DFT results

Ba3 Mo2 O8 (C2, #5) | r²SCAN+U | shear modulus G: 24.7 GPa | modulus of elasticity: 64.9 GPa | Poisson's ratio σ: 0.31 | mass density: 5.53 g/cc | incompressibility K: 55.7 GPa | universal anisotropic index: 1.1